First-principles data

InGa3As4 [Cm] / HSE06 / unit cell volume: 388.2 Å³ / number of formula units Z: 2
LaHg3Al [I4mm] / PBEsol / unit-cell volume (Z = 2): 234.1 Å³ / volume per atom: 23.41 Å³
YMg3Ag2 [P6/mmm] / r²SCAN / cell volume (6 atoms): 129.8 Å³
Ga2AlPAs2 [Imm2] / PET-OMat-S (machine-learned potential) / volume of the conventional unit cell: 272.7 Å³ / number of formula units Z: 2
In2AlAs3 [Pm] / r²SCAN / cell volume (Z = 2): 317.3 Å³
ordered Mg1.5Zn4.5Au [Immm] / r²SCAN / unit cell volume: 467.0 Å³ / number of atoms in the cell: 28
AlGaN2 [P4/mmm] / PBEsol / cell volume V: 35.46 Å³ / number of formula units Z: 1
KLiSO4 [F-43m] / PBEsol+D3(BJ) / unit cell volume (28 atoms): 440.3 Å³
SnGe [F-43m] / GFN1-xTB (tight binding) / cell volume: 226.3 Å³ / number of formula units Z: 4
Ni2CuB [C2/m] / r²SCAN / unit cell volume (Z = 4): 152.0 Å³
SnVO3F [P21/c] / r²SCAN+rVV10 / cell volume V (72 atoms): 823.7 Å³
BaSrGe [Pnma] / LAK / cell volume: 452.8 Å³ / number of atoms in the cell: 12
Nb3Co4Al [P4/mmm] / MS0 / unit-cell volume (Z = 1): 105.4 Å³ / volume per atom: 13.17 Å³
HgCdSTe [R3m] / LDA / unit-cell volume (hexagonal axes, 12 atoms): 334.1 Å³
CdZn5S3Se3 [P3m1] / PET-OMat-S (machine-learned potential) / cell volume V: 274.4 Å³ / number of atoms in the cell: 12 / volume per atom: 22.86 Å³
Ag2CdSnTe2Se2 [Fmm2] / r²SCAN+rVV10 / unit cell volume: 970.2 Å³ / number of atoms in the cell: 32 / volume per atom: 30.32 Å³
Cu3Cd2Zn2Al3Te8Se2 [C2] / r²SCAN / unit-cell volume (Z = 2): 1115 Å³ / volume per atom: 27.88 Å³
Ba2ZrTiO6 [P4mm] / SevenNet-0 (machine-learned potential) / unit cell volume: 144.7 Å³ / number of formula units Z: 1
CaCrF5 [C2/c] / PBE / unit cell volume (28 atoms): 409.1 Å³
Ti6CrNi5 [Cmmm] / r²SCAN / unit cell volume: 320.8 Å³ / number of atoms in the cell: 24
K4In14Bi9 [R3m] / r²SCAN+rVV10 / cell volume (hexagonal axes): 2893 Å³ / number of formula units Z: 3
rock-salt PbSe [Fm-3m] / r²SCAN+rVV10 / volume of the unit cell: 231.5 Å³ / number of atoms in the cell: 8
TaAs2 [P6222] / PBEsol / volume of the conventional unit cell: 147.5 Å³ / number of formula units Z: 3
CaAl2O4 [C2] / r²SCAN / cell volume: 360.1 Å³ / number of formula units Z: 4 / volume per atom: 12.86 Å³